Computed values

According to CCSD(T) embedded in RPA+, the Al–vacancy pair moving on the Sn sublattice in rutile SnO₂ (q = -5) (remark: The guest and the vacancy have formal charges of one sign, so they may repel, and be kept together only by the definition; this method missed its lab check) has a migration barrier in all three dimensions of 1.99 eV.